First-principles data

Compound, Symmetry, Method, Result
GaIr2YB, "Cmcm, No. 63", r2SCAN, energy above the ground-state hull 61 meV per atom; atomisation energy per atom 6.26 eV atom⁻¹; DOS at EF 0.39 per eV per atom; γ_band 4.55 mJ/(mol K²); theoretical density 11.29 g/cm^3; SOC-corrected formation energy -0.771 eV atom⁻¹
Bi4MgBa2Li3, "P-4m2, No. 115", r2SCAN+rVV10, energy above the ground-state hull 0.0 meV per atom; atomisation energy per atom 3.00 eV atom⁻¹; DOS at EF 0.08 per eV per atom; γ_band 1.9 mJ/(mol K²); theoretical density 6.74 g/cm^3; SOC-corrected formation energy -0.849 eV atom⁻¹
PtPd2Ti3, "P4/mmm, No. 123", r2SCAN, energy above the ground-state hull 37 meV per atom; atomisation energy per atom 5.35 eV atom⁻¹; DOS at EF 0.73 per eV per atom; γ_band 10.38 mJ/(mol K²); theoretical density 9.90 g/cm^3; SOC-corrected formation energy -0.691 eV atom⁻¹
InZn2Sr5, "I4/mcm, No. 140", r2SCAN, energy above the ground-state hull 0.0 meV per atom; atomisation energy per atom 2.06 eV atom⁻¹; DOS at EF 0.62 per eV per atom; γ_band 11.76 mJ/(mol K²); theoretical density 3.83 g/cm^3
Hf2CP, "P63/mmc, No. 194", r2SCAN, energy above the ground-state hull 25 meV per atom; atomisation energy per atom 7.17 eV atom⁻¹; DOS at EF 0.37 per eV per atom; γ_band 3.52 mJ/(mol K²); theoretical density 10.95 g/cm^3; SOC-corrected formation energy -1.236 eV atom⁻¹
Ga2MnCr3, "P4mm, No. 99", r2SCAN, energy above the ground-state hull 39 meV per atom; atomisation energy per atom 3.32 eV atom⁻¹; DOS at EF 0.54 per eV per atom; γ_band 7.68 mJ/(mol K²); theoretical density 6.96 g/cm^3
Al6Sr5, "P-6m2, No. 187", r2SCAN, energy above the ground-state hull 20 meV per atom; atomisation energy per atom 3.03 eV atom⁻¹; DOS at EF 0.58 per eV per atom; γ_band 15.1 mJ/(mol K²); theoretical density 3.13 g/cm^3
PdCrTe4, P2/m, r2SCAN+rVV10, energy above the ground-state hull 14 meV per atom; atomisation energy per atom 3.39 eV atom⁻¹; DOS at EF 0.33 per eV per atom; γ_band 4.68 mJ/(mol K²); theoretical density 7.26 g/cm^3; SOC-corrected formation energy -0.351 eV atom⁻¹